First-principles data

Within DFT-r2SCAN, Sr2PdSn6 (P-3m1) is found to have a unit cell volume of 242.8 Å³ and a number of formula units Z of 1.